DFT-r2SCAN run on Sc2CrIr5B2 [P4/mbm] finished: electrons per atom (filled shells, B 2p) = 2.6, band centre from the Fermi level (filled shells, B 2p) = -5.58 eV
DFT-r2SCAN run on SrCo6As4 [P-6m2] finished: electrons per atom (filled shells, Co 3d) = 7.9, band centre from the Fermi level (filled shells, Co 3d) = -2.00 eV, electrons per atom (filled shells, As 4s) = 1.6, band centre from the Fermi level (filled shells, As 4s) = -12.11 eV, electrons per atom (filled shells, As 4p) = 3.9, band centre from the Fermi level (filled shells, As 4p) = -4.54 eV
DFT-r2SCAN run on Th7Ni3 [P6_3mc] finished: electrons per atom (filled shells, Th 6d) = 2.9, band centre from the Fermi level (filled shells, Th 6d) = -1.82 eV, electrons per atom (filled shells, Th 5f) = 0.5, band centre from the Fermi level (filled shells, Th 5f) = -1.31 eV, electrons per atom (filled shells, Ni 3d) = 8.7, band centre from the Fermi level (filled shells, Ni 3d) = -2.48 eV
DFT-r2SCAN run on MnRh2Zn [P4/mmm] finished: electrons per atom (filled shells, Mn 3d) = 5.5, band centre from the Fermi level (filled shells, Mn 3d) = -2.75 eV, electrons per atom (filled shells, Rh 4d) = 8.6, band centre from the Fermi level (filled shells, Rh 4d) = -2.39 eV, electrons per atom (filled shells, Zn 3d) = 10, band centre from the Fermi level (filled shells, Zn 3d) = -6.90 eV
DFT-r2SCAN run on VNi14Al [P4/mmm] finished: electrons per atom (filled shells, V 3d) = 3.9, band centre from the Fermi level (filled shells, V 3d) = -2.70 eV, electrons per atom (filled shells, Ni 3d) = 8.8, band centre from the Fermi level (filled shells, Ni 3d) = -2.30 eV, electrons per atom (filled shells, Al 3p) = 2.6, band centre from the Fermi level (filled shells, Al 3p) = -4.47 eV
r2SCAN+U run on TlWF6 [P-1] finished: electrons per atom (filled shells, Tl 6s) = 2.0, band centre from the valence band top (filled shells, Tl 6s) = -3.11 eV, electrons per atom (filled shells, Tl 6p) = 0.3, band centre from the valence band top (filled shells, Tl 6p) = -5.53 eV, electrons per atom (filled shells, W 5d) = 2.9, band centre from the valence band top (filled shells, W 5d) = -5.83 eV
DFT-r2SCAN run on Y2Ru3 [Cmce] finished: electrons per atom (filled shells, Y 4d) = 1.9, band centre from the Fermi level (filled shells, Y 4d) = -2.20 eV, electrons per atom (filled shells, Ru 4d) = 7.3, band centre from the Fermi level (filled shells, Ru 4d) = -2.58 eV
r2SCAN+rVV10 run on Tm2Te5O13 [P-1] finished: electrons per atom (filled shells, Tm 5d) = 1.2, band centre from the valence band top (filled shells, Tm 5d) = -3.43 eV, electrons per atom (filled shells, Te 5s) = 1.4, band centre from the valence band top (filled shells, Te 5s) = -8.06 eV, electrons per atom (filled shells, Te 5p) = 1.9, band centre from the valence band top (filled shells, Te 5p) = -4.31 eV
DFT-r2SCAN run on HfTiSbP [P-3m1] finished: electrons per atom (filled shells, Hf 5d) = 3.2, band centre from the Fermi level (filled shells, Hf 5d) = -3.18 eV, electrons per atom (filled shells, Ti 3d) = 3.0, band centre from the Fermi level (filled shells, Ti 3d) = -2.22 eV, electrons per atom (filled shells, Sb 5s) = 1.5, band centre from the Fermi level (filled shells, Sb 5s) = -9.85 eV
r2SCAN+U run on Np2O2Br5 [C2/m] finished: electrons per atom (filled shells, Np 6d) = 1.6, band centre from the Fermi level (filled shells, Np 6d) = -3.28 eV, electrons per atom (filled shells, Np 5f) = 3.7, band centre from the Fermi level (filled shells, Np 5f) = -1.83 eV, electrons per atom (filled shells, O 2p) = 4.4, band centre from the Fermi level (filled shells, O 2p) = -3.87 eV
DFT-r2SCAN run on TiMo [Cmmm] finished: electrons per atom (filled shells, Ti 3d) = 2.9, band centre from the Fermi level (filled shells, Ti 3d) = -1.54 eV, electrons per atom (filled shells, Mo 4d) = 5.4, band centre from the Fermi level (filled shells, Mo 4d) = -2.00 eV
DFT-r2SCAN run on LaMgGa6 [Pmm2] finished: electrons per atom (filled shells, La 5d) = 2.3, band centre from the Fermi level (filled shells, La 5d) = -2.49 eV, electrons per atom (filled shells, La 4f) = 0.2, band centre from the Fermi level (filled shells, La 4f) = -1.33 eV, electrons per atom (filled shells, Ga 4s) = 1.2, band centre from the Fermi level (filled shells, Ga 4s) = -5.83 eV
r2SCAN+rVV10 run on Rb3NaNp2Se6 [C2/m] finished: electrons per atom (filled shells, Rb 4p) = 6.0, band centre from the valence band top (filled shells, Rb 4p) = -10.45 eV, electrons per atom (filled shells, Np 6d) = 2.3, electrons per atom (filled shells, Np 5f) = 3.9, band centre from the valence band top (filled shells, Np 5f) = -0.60 eV, electrons per atom (filled shells, Se 4p) = 4.7
r2SCAN+U run on MgMnP2O7 [C2] finished: electrons per atom (filled shells, Mn 3d) = 5.2, band centre from the valence band top (filled shells, Mn 3d) = -2.16 eV, electrons per atom (filled shells, P 3p) = 1.1, band centre from the valence band top (filled shells, P 3p) = -6.56 eV, electrons per atom (filled shells, O 2p) = 5.1, band centre from the valence band top (filled shells, O 2p) = -4.08 eV
DFT-r2SCAN run on HfZr2Ni2Pd2Sb4 [Pm] finished: electrons per atom (filled shells, Hf 5d) = 3.0, band centre from the Fermi level (filled shells, Hf 5d) = -2.86 eV, electrons per atom (filled shells, Zr 4d) = 3.2, band centre from the Fermi level (filled shells, Zr 4d) = -2.60 eV, electrons per atom (filled shells, Ni 3d) = 8.9, band centre from the Fermi level (filled shells, Ni 3d) = -2.26 eV
DFT-r2SCAN run on Mn3Pd12Al [P4/mmm] finished: electrons per atom (filled shells, Mn 3d) = 5.4, band centre from the Fermi level (filled shells, Mn 3d) = -2.89 eV, electrons per atom (filled shells, Pd 4d) = 9.3, band centre from the Fermi level (filled shells, Pd 4d) = -2.73 eV, electrons per atom (filled shells, Al 3p) = 1.9, band centre from the Fermi level (filled shells, Al 3p) = -3.93 eV
r2SCAN+U run on Pu2ClF4 [R-3m] finished: electrons per atom (filled shells, F 2p) = 5.5, band centre from the Fermi level (filled shells, F 2p) = -7.75 eV
DFT-r2SCAN run on Nb2Fe3Pt [P6_3/mmc] finished: electrons per atom (filled shells, Nb 4d) = 4.4, band centre from the Fermi level (filled shells, Nb 4d) = -2.28 eV, electrons per atom (filled shells, Fe 3d) = 6.7, band centre from the Fermi level (filled shells, Fe 3d) = -2.91 eV, electrons per atom (filled shells, Pt 5d) = 8.8, band centre from the Fermi level (filled shells, Pt 5d) = -4.65 eV
r2SCAN+rVV10 run on Cs2B12I12 [R-3] finished: electrons per atom (filled shells, Cs 5p) = 6.0, band centre from the valence band top (filled shells, Cs 5p) = -7.70 eV, electrons per atom (filled shells, B 2p) = 2.4, electrons per atom (filled shells, I 5p) = 5.1, band centre from the valence band top (filled shells, I 5p) = -1.73 eV
DFT-r2SCAN run on Hf2IrCu [Fm-3m] finished: electrons per atom (filled shells, Hf 5d) = 3.1, band centre from the Fermi level (filled shells, Hf 5d) = -3.03 eV, electrons per atom (filled shells, Ir 5d) = 7.9, band centre from the Fermi level (filled shells, Ir 5d) = -3.69 eV, electrons per atom (filled shells, Cu 3d) = 9.7, band centre from the Fermi level (filled shells, Cu 3d) = -3.55 eV
DFT-r2SCAN run on Sc8Se [P-62m] finished: electrons per atom (filled shells, Sc 3d) = 1.9, band centre from the Fermi level (filled shells, Sc 3d) = -0.95 eV, electrons per atom (filled shells, Se 4p) = 4.8, band centre from the Fermi level (filled shells, Se 4p) = -5.02 eV
r2SCAN+rVV10 run on NaAg2RhCl8 [P-1] finished: electrons per atom (filled shells, Ag 4d) = 9.6, band centre from the valence band top (filled shells, Ag 4d) = -3.19 eV, electrons per atom (filled shells, Rh 4d) = 7.6, band centre from the valence band top (filled shells, Rh 4d) = -2.37 eV, electrons per atom (filled shells, Cl 3p) = 5.4, band centre from the valence band top (filled shells, Cl 3p) = -2.66 eV
r2SCAN+rVV10 run on CsBi3S5 [Pnma] finished: electrons per atom (filled shells, Cs 5p) = 6.0, band centre from the valence band top (filled shells, Cs 5p) = -7.91 eV, electrons per atom (filled shells, Bi 6s) = 2.0, band centre from the valence band top (filled shells, Bi 6s) = -9.79 eV, electrons per atom (filled shells, Bi 6p) = 2.2, electrons per atom (filled shells, S 3p) = 4.8
r2SCAN+rVV10 run on NaGaSeS [I212121] finished: electrons per atom (filled shells, Ga 4s) = 1.0, band centre from the valence band top (filled shells, Ga 4s) = -7.14 eV, electrons per atom (filled shells, Ga 4p) = 1.7, electrons per atom (filled shells, Se 4p) = 4.7, band centre from the valence band top (filled shells, Se 4p) = -1.68 eV, electrons per atom (filled shells, S 3p) = 4.8
DFT-r2SCAN run on SrMg2Au2 [P4/mmm] finished: electrons per atom (filled shells, Au 5d) = 9.8, band centre from the Fermi level (filled shells, Au 5d) = -4.87 eV
r2SCAN+rVV10 run on C12H10I3N2Sb [P-1] finished: electrons per atom (filled shells, Sb 5s) = 1.9, band centre from the valence band top (filled shells, Sb 5s) = -7.82 eV, electrons per atom (filled shells, Sb 5p) = 2.2, band centre from the valence band top (filled shells, Sb 5p) = -3.56 eV, electrons per atom (filled shells, I 5p) = 5.4, band centre from the valence band top (filled shells, I 5p) = -1.40 eV
DFT-r2SCAN run on Ba2BiTaO6 [R-3] finished: electrons per atom (filled shells, Ta 5d) = 2.4, band centre from the valence band top (filled shells, Ta 5d) = -4.37 eV, electrons per atom (filled shells, O 2p) = 5.1, band centre from the valence band top (filled shells, O 2p) = -2.94 eV
r2SCAN+rVV10 run on ZrInBi [P4/nmm] finished: electrons per atom (filled shells, Zr 4d) = 3.1, band centre from the Fermi level (filled shells, Zr 4d) = -1.65 eV, electrons per atom (filled shells, In 5s) = 1.4, band centre from the Fermi level (filled shells, In 5s) = -4.57 eV, electrons per atom (filled shells, In 5p) = 1.7, electrons per atom (filled shells, Bi 6s) = 1.7
DFT-r2SCAN run on V5S4 [I4/m] finished: electrons per atom (filled shells, V 3d) = 4.0, band centre from the Fermi level (filled shells, V 3d) = -2.27 eV, electrons per atom (filled shells, S 3p) = 4.6, band centre from the Fermi level (filled shells, S 3p) = -5.43 eV
r2SCAN+rVV10 run on Nd(NH2SO3)3·2H2O [P-1] finished: electrons per atom (filled shells, S 3p) = 1.3, band centre from the valence band top (filled shells, S 3p) = -6.25 eV, electrons per atom (filled shells, O 2p) = 4.9, band centre from the valence band top (filled shells, O 2p) = -2.76 eV
DFT-r2SCAN run on Mg2Zn3Sn [P63/mmc] finished: electrons per atom (filled shells, Zn 3d) = 10, band centre from the Fermi level (filled shells, Zn 3d) = -7.93 eV, electrons per atom (filled shells, Sn 5s) = 1.8, band centre from the Fermi level (filled shells, Sn 5s) = -7.70 eV, electrons per atom (filled shells, Sn 5p) = 4.1, band centre from the Fermi level (filled shells, Sn 5p) = -3.02 eV
DFT-r2SCAN run on Zr2Mo4In3C3 [C2/c] finished: electrons per atom (filled shells, In 5p) = 2.2, band centre from the Fermi level (filled shells, In 5p) = -3.37 eV, electrons per atom (filled shells, C 2p) = 3.1, band centre from the Fermi level (filled shells, C 2p) = -4.87 eV